| compound | symmetry | method | result |
|---|---|---|---|
| In₈Sn₃Bi₂ | C2/m, no. 12 | DFT-r2SCAN | unit cell volume 743.1 Å³; number of formula units Z 2 |
| PbTaNbO₆ | P3̄1c, no. 163 | DFT-r2SCAN | unit cell volume (18 atoms) 261.2 Å³; volume per atom 14.51 Å³ |
| FeSO4 | Cmcm | DFT-PBEsol | unit-cell volume (24 atoms) 266.2 Å³ |
| Cs₂CuCl₄ | Pnma, no. 62 | DFT-r2SCAN | conventional cell volume 926.2 Å³; number of formula units Z 4 |
| Cr₂Te₄O₁₁ | P2₁/c, no. 14 | DFT-r2SCAN | cell volume V 513.4 Å³; number of formula units Z 2 |
| C₁₉H₁₄N₂O₄ | P1̄, no. 2 | r2SCAN+rVV10 | cell volume V (78 atoms) 695.8 Å³ |
| otavite (CdCO₃) | R3̄c, no. 167 | DFT-r2SCAN | conventional cell volume (hexagonal axes, Z = 6) 345.0 Å³ |
| Ba₂LiO₂F | R3̄m, no. 166 | DFT-HSE06 | volume of the unit cell (hexagonal axes, 18 atoms) 387.6 Å³; volume per atom 21.54 Å³ |
| GaSnO₂ | R3̄m, no. 166 | SOGGA | volume of the unit cell (hexagonal axes, Z = 3) 158.5 Å³ |
| zinc-blende ZnSe | - | DFT-PBEsol | volume of the conventional unit cell 178.4 Å³; number of atoms in the cell 8 |
| CdI2-type PtSe₂ | - | PBE+D3(BJ) | volume of the unit cell 59.38 Å³; number of formula units Z 1 |
| SrPdZn | Pnma, no. 62 | DFT-r2SCAN | conventional cell volume 266.5 Å³; number of atoms in the cell 12 |
| CsTlNiBr6 | P312 | r2SCAN+U+rVV10 | conventional cell volume 329.1 Å³; number of formula units Z 1; volume per atom 36.57 Å³ |
| CdSe | P3₂21, no. 154 | PBE+D3(BJ) | unit cell volume 144.9 Å³; number of formula units Z 3 |
| InGa₃Se₄ | P3m1, no. 156 | PBE+D3(BJ) | volume of the conventional unit cell (8 atoms) 204.7 Å³ |
| SrScCoRuAg | P1̄, no. 2 | DFT-r2SCAN | cell volume (Z = 16) 1740 Å³ |
| K3Sc2SbTe6 | C2/m | r2SCAN+rVV10 | conventional cell volume 792.5 Å³; number of atoms in the cell 24; volume per atom 33.02 Å³ |
| LiScAgAl | F-43m | rev-vdW-DF2 | cell volume V 271.0 Å³; number of atoms in the cell 16; volume per atom 16.94 Å³ |
| LiAcN | P4/nmm | DFT-r2SCAN | volume of the conventional unit cell 142.9 Å³; number of atoms in the cell 6 |
| Ti₅In₄ | I4/mmm, no. 139 | DFT-r2SCAN | cell volume V (18 atoms) 342.1 Å³ |
| WMoIrNi | Pmmm | DFT-HSE06 | unit cell volume (4 atoms) 55.21 Å³ |
| La₃Bi₂Se | Immm, no. 71 | DFT-HSE06 | cell volume V 404.1 Å³; number of atoms in the cell 12; volume per atom 33.68 Å³ |
| Mg₂Rh | I4/mcm, no. 140 | DFT-PBEsol | volume of the conventional unit cell 219.1 Å³; number of atoms in the cell 12; volume per atom 18.26 Å³ |
| WNbS4 | P-6m2 | rev-vdW-DF2 | unit cell volume (6 atoms) 111.4 Å³ |